Simulation summary

Q: What does a thermal average over PBEsol's bands (fitted to HSE06's, with spin-orbit coupling) give for Cd2PbSiP4 (I-4)?
A: The holes' conductivity mass on HSE06's bands is 0.770 mₑ.

Task: estimate the DFT-PBEsol result for a neutral Hf-on-Ti antisite (HfTi) in HfNbTi2O8 (Immm, orthorhombic) (36-atom cell, μi = μi(pure element)).
Answer: formation energy -1.0 eV

Q: What does DFT-r2SCAN give for SrCa2MgF8 (P2/m, monoclinic)?
A: The formation energy is -4.1 eV per atom.

Task: estimate the HSE06 + spin-orbit coupling result for conduction-band electrons in ordered Ba0.25Sr0.75BiO3 (P1, triclinic).
Answer: highest power factor over relaxation time (with a coefficient of at least 100 microvolt per K, 300 K) 2.5 ×10¹⁰ W/(m K² s) and highest power factor over relaxation time (with a coefficient of at least 100 microvolt per K, 600 K) 18 ×10¹⁰ W/(m K² s)

Q: What does r²SCAN+rVV10 give for K3AuI (P2_1/m, monoclinic)?
A: The reflectance (450 nm) is 13 %, the reflectance (550 nm) is 23 %, the reflectance (633 nm) is 18 % and the reflectance (650 nm) is 17 %.

Task: estimate the r²SCAN with HSE06 band edges result for a Li atom occupying a Sr lattice site (LiSr) in SrZnAsF (P4/nmm, tetragonal) (defect formation energy minimized over growth conditions).
Answer: formation energy with Fermi level at valence band top (charge 0) 1.11 eV and formation energy with Fermi level at valence band top (charge -1) 1.15 eV

Q: What does DFT-r2SCAN give for Pd2Pt5Sb (Pbam)?
A: The absorption of a small sphere in water (400 to 700 nm) is 15 μm²/μm³ and the absorption of a small sphere in water (700 to 1350 nm) is 3.5 μm²/μm³.

Q: What does DFT-r2SCAN give for a-Ca66Mg8Ti20W6 (remark: a learned potential made the glass)?
A: The density is 2.342 g/cm³, the mean coordination is 12.2, the mean bond length is 3.611 Å and the formation energy is 0.206 eV/atom.

Q: What does DFT-r2SCAN give for V2NiAu (P4/mmm, tetragonal)?
A: The nearest neighbours (Ni–Au) is 2.61 Å and the nearest neighbours (V–V) is 2.61 Å.

Q: What does DFT-HSE06 give for a neutral Te-on-Pb antisite (TePb) (next to 3 S and 3 Te) in Pb4CdSTe4 (C2/m, monoclinic) (cell size N_atoms = 30)?
A: The calculated widest gap near the Fermi level is 0.797 eV and the calculated gap between filled and empty levels is 0.797 eV.

Task: estimate the r²SCAN+rVV10 result for non-crystalline Si0.63Ge0.26Nb0.11O2.055 (remark: a learned potential made the glass).
Answer: Cahill-Pohl minimum thermal conductivity at 300 K 0.86 W/(m K), Cahill-Pohl minimum thermal conductivity at high temperature 0.95 W/(m K), longitudinal speed of sound 4.74 km/s and transverse speed of sound 2.88 km/s

Task: estimate the r²SCAN + spin-orbit coupling result for conduction-band electrons in hexagonal diplatinum silicide (remark: The undoped crystal's own electrons and holes change the coefficient by 10 μV/K or more up to 10²¹ per cm³ at 300 K, up to 10²¹ at 600 K and up to 10²¹ at 900 K, and the second set's often at heavier doping and lower temperature too. Those values, of which some even have their sign reversed, hang on the overlap, and on giving electrons and holes the same relaxation time. HSE06 gives these bands no gap).
Answer: Seebeck coefficient at 600 K (doping 1e+18 per cm³) 14 μV/K, Seebeck coefficient at 600 K (doping 1e+19 per cm³) 14 μV/K, Seebeck coefficient at 600 K (doping 1e+20 per cm³) 14 μV/K and Seebeck coefficient at 600 K (doping 1e+21 per cm³) 15 μV/K

Task: estimate the r²SCAN+rVV10 result for Ba2PdCuSb2 (P-6m2, hexagonal).
Answer: unscreened plasma energy of free electrons 3.14 eV, least unscreened plasma energy over polarisations 0.20 eV, lowest plasmon 11.26 eV, sunlight absorbed by an opaque piece 59 %, daylight through a 10 nm film 43 % and width of hyperbolic range 0.34 eV

Task: estimate the DFT-HSE06 result for hole-type charge carriers in ordered Hf0.875Ti0.125O2 (P-1, triclinic).
Answer: Seebeck coefficient at 600 K (doping 1e+18 per cm³) 738 μV/K, Seebeck coefficient at 600 K (doping 1e+19 per cm³) 540 μV/K, Seebeck coefficient at 600 K (doping 1e+20 per cm³) 342 μV/K and Seebeck coefficient at 600 K (doping 1e+21 per cm³) 144 μV/K

Task: estimate the DFT-r2SCAN result for ordered Ga0.5Al0.5 (I4_1/amd, tetragonal).
Answer: interband ε2 (3 eV) 4.9 and interband ε2 (5 eV) 0.93

Q: What does DFT-r2SCAN give for Sr3Co(CN)3 (P63/m)?
A: The electron density of states mass is 0.95 m_e, the effective density of conduction states at 300 K is 2.3e+19 per cm³, the distance to the next conduction band is 0.65 eV, the hole mass is 3.9 m_e, the hole density of states mass is 11 m_e and the effective density of valence states at 300 K is 9.5e+20 per cm³.